Within DFT (r2SCAN), AuZn5Ga4 [R-3m] is found to have a volume of the conventional unit cell (hexagonal axes, Z = 3) of 483.0 Å³.
SnGeO4 [I-4m2] was studied in rigid-ion Morse (force field), where its conventional cell volume (12 atoms) equals 140.3 Å³ and its volume per atom equals 11.69 Å³.
Within r²SCAN+U, MnO [Pmmn] is found to have a conventional cell volume of 43.88 Å³, a number of formula units Z of 2 and a volume per atom of 10.97 Å³.
Within PBE+D3(BJ), SnGeS2Se2 [Pm] is found to have a volume of the unit cell of 134.4 Å³, a number of formula units Z of 1 and a volume per atom of 22.40 Å³.
Ru2Al3 [I4/mmm] was studied in DFT (r2SCAN), where its volume of the conventional unit cell (10 atoms) equals 135.1 Å³.
Within DFT-LDA, Mo6GeSi2 [P-62m] is found to have a unit cell volume of 128.8 Å³ and a number of atoms in the cell of 9.
Ba2Ge3O8 [P21/c] was studied in r²SCAN0, where its cell volume equals 871.0 Å³ and its number of atoms in the cell equals 52.
ZrCoSi [Pnma] was studied in PET-OMat-S (machine-learned potential), where its cell volume V equals 177.9 Å³ and its number of atoms in the cell equals 12.
CdSnSe [P3m1] was studied in GAM, where its volume of the unit cell (Z = 1) equals 102.5 Å³ and its volume per atom equals 34.17 Å³.
Within MACE-MPA-0 (machine-learned potential), CaCu2Au2Al8 [C2/m] is found to have a unit-cell volume of 431.5 Å³ and a number of atoms in the cell of 26.
Within r²SCAN+rVV10, TiPdAl [P63/mmc] is found to have a volume of the unit cell of 91.26 Å³ and a number of formula units Z of 2.
Within DFT (PBEsol), Zr2Ti2PdAu [I-4m2] is found to have a unit cell volume (Z = 4) of 434.9 Å³.
Ga3P2As [P3m1] was studied in PET-OMat-S (machine-learned potential), where its conventional cell volume equals 130.9 Å³, its number of formula units Z equals 1 and its volume per atom equals 21.81 Å³.
Within rMS-RPBEl, Mg2SnGeSe6 [R3] is found to have a volume of the unit cell (hexagonal axes, 30 atoms) of 725.5 Å³ and a volume per atom of 24.18 Å³.
Ca2V12As4P3 [P-6] was studied in DFT (PBE), where its cell volume (21 atoms) equals 310.4 Å³.
K2SbAs3Te2 [P-1] was studied in DFT (r2SCAN), where its cell volume V equals 544.8 Å³ and its number of atoms in the cell equals 16.
Within DFT (r2SCAN), HfZrAs [P-62m] is found to have a cell volume of 174.6 Å³ and a number of atoms in the cell of 9.
Within SevenNet-l3i5 (machine-learned potential), BaMgO2 [P4/nmm] is found to have a volume of the unit cell (8 atoms) of 125.9 Å³ and a volume per atom of 15.73 Å³.
Within rVV10, C26H10N4Se4 [P-1] is found to have a volume of the unit cell of 538.8 Å³, a number of formula units Z of 1 and a volume per atom of 12.24 Å³.
Zr2HfO6 [P-3m1] was studied in DFT (r2SCAN), where its volume of the conventional unit cell (9 atoms) equals 98.26 Å³ and its volume per atom equals 10.92 Å³.
Within MACE-MPA-0+D3(BJ) (machine-learned potential), zinc blende aluminum phosphide is found to have a unit cell volume (Z = 4) of 161.0 Å³ and a volume per atom of 20.13 Å³.
lithium cyanide [Pnma] was studied in PET-MAD-S 1.6 (machine-learned potential) (remark: doubtful: it relaxed to a cell whose proportions differ from the given one's by over 8%), where its volume of the unit cell (12 atoms) equals 210.2 Å³ and its volume per atom equals 17.52 Å³.
Within DFT (PBE), Ga3AlSb4 [R3m] is found to have a volume of the conventional unit cell (hexagonal axes) of 732.1 Å³, a number of formula units Z of 3 and a volume per atom of 30.51 Å³.
ZrTiWSi6 [P2] was studied in LAK, where its cell volume V equals 132.7 Å³, its number of atoms in the cell equals 9 and its volume per atom equals 14.74 Å³.